DFT results

compound, space group, functional, minimum O–H interatomic distance [Å], minimum Ca–O interatomic distance [Å], minimum H–I interatomic distance [Å]
CaI2·4H2O, P2_1/c, r2SCAN+rVV10, 0.97, 2.32, 2.55